- Pd₃VTe₄ (P-43m): r2SCAN+rVV10 unscreened plasma energy of free electrons 2.64 eV, lowest plasmon 15.39 eV, sunlight absorbed by an opaque piece 52 %, daylight through a 10 nm film 42 %, mean interband ε2 from 800 to 2500 nm 22
- MnAl₂Ge (110) surface (Cmcm): r2SCAN meta-GGA surface energy 1.11 J/m2